Calculated properties

tin iridium sulfide Sn3IrS8 in C2/m, monoclinic
functional: r2SCAN+rVV10
volume-normalized absorption cross section of a small nanosphere in water (400–700 nm): 4.7 μm²/μm³
volume-normalized absorption cross section of a small nanosphere in water (700–1350 nm): 4.2 μm²/μm³

CrMnAlC in P-3m1
functional: r2SCAN
volume-normalized absorption cross section of a small nanosphere in water (400–700 nm): 12 μm²/μm³
volume-normalized absorption cross section of a small nanosphere in water (700–1350 nm): 4.7 μm²/μm³

lanthanum gallium silicide LaGaSi in Pmma, orthorhombic
functional: r2SCAN
volume-normalized absorption cross section of a small nanosphere in water (400–700 nm): 16 μm²/μm³
volume-normalized absorption cross section of a small nanosphere in water (700–1350 nm): 4.7 μm²/μm³

intermetallic Y2PtZn in P2_1/m, monoclinic
functional: r2SCAN
volume-normalized absorption cross section of a small nanosphere in water (400–700 nm): 29 μm²/μm³
volume-normalized absorption cross section of a small nanosphere in water (700–1350 nm): 5.3 μm²/μm³

zirconium trialuminide (ZrAl3) in Pmmn, orthorhombic
functional: r2SCAN
volume-normalized absorption cross section of a small nanosphere in water (400–700 nm): 8.9 μm²/μm³
volume-normalized absorption cross section of a small nanosphere in water (700–1350 nm): 3.9 μm²/μm³

Nb4SnC2Bi in P-6m2
functional: r2SCAN
volume-normalized absorption cross section of a small nanosphere in water (400–700 nm): 15 μm²/μm³
volume-normalized absorption cross section of a small nanosphere in water (700–1350 nm): 4.6 μm²/μm³

barium copper arsenide BaCu2As2 in I4/mmm, tetragonal
functional: r2SCAN
volume-normalized absorption cross section of a small nanosphere in water (400–700 nm): 19 μm²/μm³
volume-normalized absorption cross section of a small nanosphere in water (700–1350 nm): 15 μm²/μm³

intermetallic Ca2Pd4Ga3Sn in P-4m2, tetragonal
functional: r2SCAN
volume-normalized absorption cross section of a small nanosphere in water (400–700 nm): 33 μm²/μm³
volume-normalized absorption cross section of a small nanosphere in water (700–1350 nm): 3.6 μm²/μm³